Computed values

Ti6O2N (P-31m, No. 162) was studied in r2SCAN, where its E_hull equals 23 meV/atom, its cohesive energy per atom equals 6.07 eV per atom, its density of states at the Fermi level equals 0.67 per eV per atom, its Sommerfeld constant without mass enhancement equals 14.31 mJ/(mol K²) and its mass per unit volume equals 5.08 g/cm³.